crystal; symmetry; method; p-type pinning energy relative to the VBM [eV]; n-type Fermi-level pinning position below the conduction band edge [eV]
OsTeS; Pbca; the study of doping limits (r²SCAN+rVV10, against HSE06's band edges); -1.45; -0.32
Ca2ZnN2; I4/mmm; the study of doping limits (r²SCAN, against HSE06's band edges); 0.42; -0.85
BaCuScTe₃; Cmcm; the study of doping limits (r²SCAN, against HSE06's band edges); -0.49; 0.33